Computed values

According to r²SCAN, rhombohedral Al₂Ga₂Co₃ (R-3m) has a unit cell volume (hexagonal axes, 21 atoms) of 266.2 Å³ and a volume per atom of 12.67 Å³.
According to r²SCAN, cubic Pt₆CaP₂ (Pa-3) has a unit cell volume (Z = 4) of 607.0 Å³ and a volume per atom of 16.86 Å³.
At the r²SCAN level, PdSc2O4 (Immm) shows a unit cell volume (Z = 2) of 175.4 Å³.
At the r2SCAN+U level, triclinic V₆Cu₅Cs₁₂O₂₄ (P-1) shows a unit cell volume (47 atoms) of 1048 Å³ and a volume per atom of 22.30 Å³.
According to revTPSS, alpha-vanadium pentoxide has a unit cell volume of 182.1 Å³ and a number of formula units Z of 2.
According to PW91, hexagonal strontium digallide (P6/mmm) has a unit cell volume (Z = 1) of 79.30 Å³ and a volume per atom of 26.43 Å³.
At the r2SCAN+U level, Ba16Ni15MnO32 (P2/m) shows a unit cell volume (Z = 1) of 1009 Å³.
According to r²SCAN, cubic Zn₄AuEr (F-43m) has a unit cell volume (Z = 4) of 403.6 Å³ and a volume per atom of 16.82 Å³.